Computed values

Within DFT (r2SCAN), MnHfSb2 (P-3m1, No. 164) is found to have a critical strain at the ideal tensile strength of 26 % and a theoretical tensile strength along c of 13.52 GPa.